DFT results

According to r2SCAN+U, Ca5Y3Mn3Ti5O24 (P1) has a 2p-projected electron count per O site in the occupied bands of 5.1 and a band center ε_2p − E$_{VBM}$ of occupied O states of -3.88 eV. According to DFT-r2SCAN, RbPdRu$_{2}$O$_{8}$ (C2/m, #12) has a 4p-projected electron count per Rb site in the occupied bands of 6.0, a band center ε_4p − E$_{VBM}$ of occupied Rb states of -10.35 eV, a 4d-projected electron count per Pd site in the occupied bands of 8.2, a band center ε_4d − E$_{VBM}$ of occupied Pd states of -3.25 eV, a 4d-projected electron count per Ru site in the occupied bands of 5.4 and a band center ε_4d − E$_{VBM}$ of occupied Ru states of -6.06 eV. At the DFT-r2SCAN level, Y$_{6}$NiSn$_{2}$ (P$\bar{6}$2m, #189) shows a 5p-projected electron count per Sn site in the occupied bands of 3.2 and a centroid of the occupied Sn 5p PDOS (E$_{F}$ = 0) of -2.06 eV. According to r2SCAN+U, CsPuF$_{5}$ (C2/c, #15) has a 5p-projected electron count per Cs site in the occupied bands of 6.0, a band center ε_5p − E$_{VBM}$ of occupied Cs states of -5.81 eV, a 6d-projected electron count per Pu site in the occupied bands of 1.1, a band center ε_6d − E$_{VBM}$ of occupied Pu states of -3.72 eV, a 5f-projected electron count per Pu site in the occupied bands of 4.6 and a band center ε_5f − E$_{VBM}$ of occupied Pu states of -1.22 eV.